DFT results

We ran PET-OMAD-S (machine-learned potential) on cubic Cd7MgSi4 [P-43m, cubic] and found that its volume of the unit cell is 256.3 Å³, its number of formula units Z is 1 and its volume per atom is 21.36 Å³.
We ran PET-MAD-S 1.6 (machine-learned potential) on cubic HgSrKSb [F-43m, cubic] and found that its conventional cell volume is 533.5 Å³ and its number of atoms in the cell is 16.
When orthorhombic ordered HgTe0.5S0.5 [Ima2, orthorhombic] is calculated with DFT (PBEsol), the cell volume (16 atoms) is 392.1 Å³.
When tetragonal CuAgMg [P4/nmm, tetragonal] is calculated with r2SCAN meta-GGA, the unit cell volume is 94.82 Å³ and the number of atoms in the cell is 6.
When Ni3PtAl4 [P4/mmm] is calculated with r2SCAN meta-GGA, the unit cell volume (Z = 1) is 99.36 Å³.
We ran r2SCAN+rVV10 on monoclinic Np2PaTl2Se6 [C2/m, monoclinic] and found that its unit-cell volume (Z = 2) is 709.9 Å³ and its volume per atom is 32.27 Å³.
We ran SCC-DFTB (tight binding) on 4H-Ag [P63/mmc, hexagonal] and found that its unit cell volume (4 atoms) is 77.11 Å³.
We ran DFT (PBEsol) on orthorhombic VNa3B6O13 [P212121, orthorhombic] and found that its volume of the conventional unit cell is 987.2 Å³, its number of formula units Z is 4 and its volume per atom is 10.73 Å³.